Sc4BiAsTe2 in P2/m, No. 10 | DFT-r2SCAN | ε_1 at 633 nm 6.4 | Im(ε) at 633 nm 9.3
Nb2AuC in R-3m, No. 166 | DFT-r2SCAN | ε_1 at 633 nm 0.28 | Im(ε) at 633 nm 17
Zr5GeSb2 in I4/mcm, No. 140 | DFT-r2SCAN | ε_1 at 633 nm 0.12 | Im(ε) at 633 nm 17
La2Co2Br in P-6m2, No. 187 | DFT-r2SCAN | ε_1 at 633 nm 10 | Im(ε) at 633 nm 16